## Dy1 O4 Pa1 (space group P4/mmm)
r2SCAN results
hole polaron level depth (ε_pol − E_VBM): 0.86 eV
EST(h⁺): 0.006 eV

## rock-salt SrO (space group Fm-3m)
r2SCAN results
hole polaron level depth (ε_pol − E_VBM): 1.32 eV
EST(h⁺): 0.356 eV